According to r²SCAN, Mg3TiNi2 intermetallic (space group Fd-3m) has an ε2 at 3 eV excluding the intraband (Drude) term of 14 and an ε2 at 5 eV excluding the intraband (Drude) term of 6.5.
At the HSE06 level, a carbon atom occupying an oxygen lattice site neighboring a carbon atom occupying an oxygen lattice site in low quartz (SiO2) (remark: C_O–C_O(-2) has rearranged away from the named sites) shows a binding energy of the complex (positive = bound) for C_O′ + C_O′ → (C_O–C_O)′′ of 1.76 eV.